DFT results

## fcc Au(111)/orthorhombic Cd2GeAs4(001)
r2SCAN+rVV10 results
shortest film–substrate distance: 2.49 Å
interfacial dipole: 0.57 eV

## orthorhombic Ba2OSe (Cmc21)
r2SCAN+rVV10 results
stiffness matrix element C44: 13.7 GPa
stiffness matrix element C55: 11.5 GPa
stiffness matrix element C66: 0.2 GPa

## TiO2(B)
r2SCAN meta-GGA results
stiffness matrix element C46: -8.1 GPa

## V3MoS8 (Cm)
r2SCAN+rVV10 results
phonon free energy Fph(50 K): 52 meV per atom
phonon free energy Fph(100 K): 50 meV per atom
phonon free energy Fph(200 K): 40 meV per atom
phonon free energy Fph(298 K): 22 meV per atom
phonon free energy Fph(600 K): -74 meV per atom
phonon free energy Fph(1000 K): -258 meV per atom

## orthorhombic intermetallic TiV5Cr6 (Immm)
r2SCAN + SOC results
Ti orbital magnetic moment (spin quantization axis along c): -0.007 μ_B
orbital magnetic moment of titanium with spins along the b axis: -0.007 μ_B

## monoclinic Sr2Ca4SeTe5 (C2/m), +2% strain along the [010] axis, no transverse cell relaxation
GGA-PBEsol results
remark: doubtful
electron effective mass m*: 0.35 mₑ

## Ga8P5As3 (P1), neutral P-on-As antisite (site 2 of 3), 32-atom cell
AM05 results
calculated largest energy gap near the Fermi level: 1.240 eV
calculated E_LUMO − E_HOMO: 1.240 eV

## monoclinic intermetallic Co2Ni2Ir5 (C2/m)
r2SCAN meta-GGA results
stiffness matrix element C46: -9.3 GPa

## SrIrZn2Ga (P4/mmm)
r2SCAN meta-GGA results
imaginary part of the dielectric constant due to interband transitions at 3 eV: 15
imaginary part of the dielectric constant due to interband transitions at 5 eV: 9.1

## trigonal titanium tin platinum sulfide (TiSnPtS6) (P3m1), +1.6% equibiaxial strain in (0001)
ωB97X results
calculated band gap: 5.2 eV

## Zn2GaNO2 (Cmc21)
GGA-PBEsol results
E_f: -1.2 eV atom⁻¹

## Sr3Au2Al7 (C2/m), Hg substituting for Al (7-fold site), 1 in 21
HSE06 hybrid DFT results
N(E) within ~0.4 eV of EF: 0.354 states/eV per atom

## tetragonal intermetallic La2PdZn4Ga3 (P-4m2)
r2SCAN meta-GGA results
dNN(Zn–Ga): 2.47 Å
dNN(Pd–Zn): 2.53 Å
dNN(La–Ga): 3.31 Å

## NaZnIn(SO4)3 (R3c)
r2SCAN meta-GGA results
E_f: -1.7 eV atom⁻¹

## monoclinic tungsten fluoride (WF5) (C2/c), -1.2% equibiaxial strain in (001)
r2SCAN+rVV10 results
lowest zone-center optical phonon frequency (negative if imaginary): 66.58 cm⁻¹

## LiErO2 (P21/c), electrons
HSE06 hybrid DFT results
Seebeck coefficient α for a doping density of 1e+18/cm³ at 300 K: -393 μV/K
Seebeck coefficient α for a doping density of 1e+19/cm³ at 300 K: -204 μV/K
Seebeck coefficient α for a doping density of 1e+20/cm³ at 300 K: -64 μV/K

## triclinic rhenium telluride (ReTe2) (P-1)
r2SCAN + SOC results
remark: The undoped crystal's own electrons and holes change the coefficient by 10 μV/K or more up to 10¹⁹ per cm³ at 600 K and up to 10²⁰ at 900 K, and the second set's often at heavier doping and lower temperature too. Those values hang on the gap, and on giving electrons and holes the same relaxation time. r2SCAN usually makes a gap too narrow. HSE06 gives these bands a gap of 0.81 eV
thermopower S (undoped, best-conducting direction, 300 K): 208 μV/K
thermopower S (undoped, best-conducting direction, 600 K): 158 μV/K
thermopower S (undoped, best-conducting direction, 900 K): 125 μV/K
undoped Seebeck coefficient along the second-best conducting direction at 300 K: 297 μV/K
undoped Seebeck coefficient along the second-best conducting direction at 600 K: 146 μV/K
undoped Seebeck coefficient along the second-best conducting direction at 900 K: 134 μV/K

## rhombohedral ZnAl4As4Se (R3m)
r2SCAN meta-GGA results
mass-specific heat capacity at 300 K: 0.406 J g⁻¹ K⁻¹

## orthorhombic Ca2Mg2SeS3 (Amm2)
DFT-LDA results
calculated band gap: 2.4 eV

## scheelite-type SrCrO4, La-for-Sr substitution, optimal growth conditions for forming the defect
r2SCAN with HSE06 band edges results
remark: further charges may be stable
E_form (EF at midgap): -0.90 eV

## monoclinic cesium potassium protactinium sulfide (Cs2KPaS4) (P2/m)
r2SCAN+rVV10 shifted to the HSE06 gap results
optical absorption edge at 1 μm⁻¹ (direct transitions only): 3.05 eV
calculated E_onset − Eg: 0.32 eV
optical absorption edge at 10 μm⁻¹ (direct transitions only): 3.41 eV
direct absorption coefficient at 589 nm: 0.00 per μm
ideal solar cell efficiency for a 0.5 μm thick absorber with direct absorption only: 3.7 %

## schafarzikite-type ZnSb2O4, conduction electrons
r2SCAN + SOC results
Seebeck coefficient α for a doping density of 1e+18/cm³ at 600 K: -710 μV/K
Seebeck coefficient α for a doping density of 1e+19/cm³ at 600 K: -512 μV/K
Seebeck coefficient α for a doping density of 1e+20/cm³ at 600 K: -315 μV/K
Seebeck coefficient α for a doping density of 1e+21/cm³ at 600 K: -127 μV/K

## Ca3La3Pt4 (Amm2)
r2SCAN meta-GGA results
avg. Bader vol. (Ca): 17.0 Å³
avg. Bader vol. (La): 23.7 Å³
avg. Bader vol. (Pt): 34.1 Å³

## orthorhombic Ce4O3Cl4 (Pmm2)
r2SCAN+U results
number of interstitial electrons per formula unit: 0.18

## tetragonal intermetallic V5CrGa2 (P-4m2)
r2SCAN meta-GGA results
stiffness matrix element C11: 247 GPa
stiffness matrix element C12: 71.6 GPa
stiffness matrix element C13: 64.4 GPa
stiffness matrix element C33: 259 GPa
stiffness matrix element C44: 77.1 GPa
stiffness matrix element C66: 77.8 GPa

## orthorhombic LaMn2SiN (Cmcm), calculated at 300 K
r2SCAN meta-GGA results
50% thermal conductivity accumulation frequency: 65 cm⁻¹
90% thermal conductivity accumulation frequency: 156 cm⁻¹

## tetragonal Ag2InBSe4 (I-4)
HSE06 + SOC results
undoped Seebeck coefficient at 900 K in the density-of-states scattering model: -790 μV/K

## Cs2PbCl5Br (I4mm)
mBEEF results
electron effective mass m*: 0.60 mₑ

## orthorhombic titanium selenide (Ti3Se) (Cmcm)
r2SCAN meta-GGA results
stiffness matrix element C11: 220 GPa
stiffness matrix element C12: 63.6 GPa
stiffness matrix element C13: 111 GPa
stiffness matrix element C22: 248 GPa
stiffness matrix element C23: 94.4 GPa
stiffness matrix element C33: 213 GPa

## MnNi4Ga3 (P4/mmm)
r2SCAN meta-GGA results
magnetization M: 0.0 μB/atom

## hexagonal intermetallic NbIr3 (P63/mmc)
r2SCAN meta-GGA results
imaginary part of the dielectric constant due to interband transitions at 3 eV: 39
imaginary part of the dielectric constant due to interband transitions at 5 eV: 14

## bismuthinite (Bi2S3) (Pnma)
HSEsol, Reuss's bound, as under hydrostatic pressure results
bulk modulus K: 30 GPa
experiment: bulk modulus 36.6 GPa